First-principles data

Ba3Y4O9 (R-3); r2SCAN+rVV10 (remark: doubtful: it includes the strain energy of another functional's geometry); formation energy: -3.58 eV/atom
Mg₂HgZnSe₄ (P4̄m2); r²SCAN (remark: without LO-TO splitting); highest zone-center phonon frequency: 328 cm-1
Cu₂FeBr₆ (C2/c); HSE; computed band gap: 0.41 eV
BaLaI₄ (C2/c); r2SCAN+rVV10; mean Bader basin volume (Ba): 28.8 Å³; mean Bader basin volume (La): 24.6 Å³; mean Bader basin volume (I): 47.3 Å³